Task: estimate the r2SCAN result for CoAu₃Sn₆ in P2₁/c, #14.
Answer: formation energy -0.02 eV per atom

Q: What does r²SCAN with HSE06 band edges give for BaTi on amorphous Al2O3 (remark: a learned potential made the glass; doubtful)?
A: The hole barrier height is 5.11 eV.

Task: estimate the vdW-DF3-opt2 result for NbIr in Pmma, #51.
Answer: mean density of states in a window of roughly ±0.4 eV centred on EF 0.864 states/eV per atom

Task: estimate the r2SCAN result for Pd₁₂AuB₄ in Im3̄, #204.
Answer: per-atom electron population of the occupied Pd(4d) states 9.2, occupied Pd 4d band centre relative to EF -2.94 eV, per-atom electron population of the occupied Au(5d) states 9.7, occupied Au 5d band centre relative to EF -3.90 eV, per-atom electron population of the occupied B(2p) states 2.3 and occupied B 2p band centre relative to EF -4.67 eV

Task: estimate the LDA result for CdZn₃Se₃Te in R3m, #160.
Answer: minimum optical phonon frequency ω_min at the Γ point (imaginary modes negative) 31.97 cm-1

Task: estimate the HSE06 with spin–orbit coupling result for Bi₂MgSe₄ in R3̄m, #166.
Answer: a-axis Seebeck coefficient αa (undoped, T = 300 K) -485 μV K⁻¹, a-axis Seebeck coefficient αa (undoped, T = 600 K) -275 μV K⁻¹, a-axis Seebeck coefficient αa (undoped, T = 900 K) -191 μV K⁻¹, intrinsic Scc(300 K) 218 μV K⁻¹, intrinsic Scc(600 K) 173 μV K⁻¹ and intrinsic Scc(900 K) 165 μV K⁻¹

Q: What does r2SCAN give for Ta₃Mn₂ in P4/mmm, #123?
A: The absorption cross section per particle volume (C_abs/V) for a small sphere immersed in water, 400 to 700 nm is 8.2 μm²/μm³ and the absorption cross section per particle volume (C_abs/V) for a small sphere immersed in water, 700 to 1350 nm is 3.4 μm²/μm³.

Q: What does r2SCAN give for Ni3FeSe4 in P-43m?
A: The imaginary part of the dielectric constant due to interband transitions at 3 eV is 5.4 and the imaginary part of the dielectric constant due to interband transitions at 5 eV is 4.9.

Task: estimate the HSE06 result for the O vacancy (VO) in a-AlHfO (atomic ratio Al:Hf:O = 25:12.5:62.5) (remark: this method missed its lab check; a learned potential made the glass; only 5 of 12 sites gave a value).
Answer: 1σ site-to-site variation in the vertical trap level above EV, charge state change -1 to -2 0.27 eV

Q: What does r2SCAN give for HfNb₃Mo₂ in P4/mmm, #123?
A: The average Bader volume per Hf atom is 17.7 Å³, the average Bader volume per Nb atom is 17.2 Å³ and the average Bader volume per Mo atom is 18.6 Å³.

Q: What does r2SCAN give for Ga₃Al₂N₄P in R3m, #160 (at 3 GPa)?
A: The V/N is 12.3 Å3/atom.

Q: What does r²SCAN+rVV10 give for K₂AgSnBr₆ in I4/m, #87?
A: The average QTAIM charge of K is 0.88 e, the average QTAIM charge of Ag is 0.56 e, the average QTAIM charge of Sn is 1.39 e and the average QTAIM charge of Br is -0.62 e.